tetragonal NiSi3P4 (I-42m) by r2SCAN → rms displacement at 298 K (Ni, c) 0.074 Å, rms displacement at 298 K (Ni, perpendicular to c) 0.075 Å, rms displacement at 298 K (Si, c) 0.074 Å, rms displacement at 298 K (Si, perpendicular to c) 0.075 Å, rms displacement at 298 K (P, c) 0.072 Å, rms displacement at 298 K (P, perpendicular to c) 0.073 Å
Pb2HgO2I2 (C2/m) by r²SCAN+rVV10 → rms displacement at 298 K (Pb, a) 0.119 Å, rms displacement at 298 K (Pb, b) 0.127 Å, rms displacement at 298 K (Hg, a) 0.098 Å, rms displacement at 298 K (Hg, b) 0.125 Å